{"compound": "CoNi3Mn2", "space_group": "P3m1", "method": "DFT (PBEsol)", "remark": "another spin order may be lower", "net magnetic moment [μB/formula unit]": 3.15}
{"compound": "LiCl·6H₂O", "space_group": "R3̄, #148", "method": "r²SCAN+D3", "net magnetic moment [μB/formula unit]": 0.00}
{"compound": "FGeN", "space_group": "P3̄m1, #164", "method": "vdW-DF-cx", "net magnetic moment [μB/formula unit]": 0.00}
{"compound": "HfSe₆TaV", "space_group": "P3m1, #156", "method": "DFT-LDA", "remark": "another spin order may be lower", "net magnetic moment [μB/formula unit]": 0.89}
{"compound": "CaPbRu2O6", "space_group": "I-42m", "method": "DFT-LDA", "remark": "another spin order may be lower", "net magnetic moment [μB/formula unit]": 0.86}
{"compound": "RbSeTl", "space_group": "F4̄3m, #216", "method": "r²SCAN+rVV10", "net magnetic moment [μB/formula unit]": 0.00}
{"compound": "LaSr₅Te₆", "space_group": "C2/m, #12", "method": "r²SCAN+rVV10", "net magnetic moment [μB/formula unit]": 0.00}
{"compound": "KNi₂P₂", "space_group": "I4/mmm, #139", "method": "DFT (PBE)", "net magnetic moment [μB/formula unit]": 0.00}
{"compound": "sternbergite (AgFe₂S₃)", "space_group": "Cmce, #64", "method": "DFT (r2SCAN)", "net magnetic moment [μB/formula unit]": 0.00}
{"compound": "cesium hexabromotungstate(IV)", "space_group": "P4/mmm, #123", "method": "r²SCAN+rVV10", "net magnetic moment [μB/formula unit]": 0.00}
{"compound": "β-manganese monoboride", "method": "DFT (PBEsol)", "net magnetic moment [μB/formula unit]": 1.74}
{"compound": "B₆MgV₂", "space_group": "R3̄m, #166", "method": "DFT (r2SCAN)", "net magnetic moment [μB/formula unit]": 0.00}
{"compound": "CrPd₂", "space_group": "Cmcm, #63", "method": "DFT (r2SCAN)", "remark": "not the ground state", "net magnetic moment [μB/formula unit]": 3.80}
{"compound": "Se₆TeV₂", "space_group": "C2/m, #12", "method": "r²SCAN+rVV10", "remark": "another spin order may be lower", "net magnetic moment [μB/formula unit]": 2.30}
{"compound": "Ba₂CrS₆Ta", "space_group": "R3̄m, #166", "method": "DFT (r2SCAN)", "net magnetic moment [μB/formula unit]": 0.00}
{"compound": "Co₄Cr₃Si", "space_group": "I4/mmm, #139", "method": "DFT (PBEsol)", "remark": "another spin order may be lower", "net magnetic moment [μB/formula unit]": 9.80}